Calculated properties

When Pt<sub>3</sub>Ge<sub>5</sub> (P2<sub>1</sub>) is calculated with r²SCAN, the volume of the conventional unit cell is 1146 Å³ and the number of formula units Z is 8.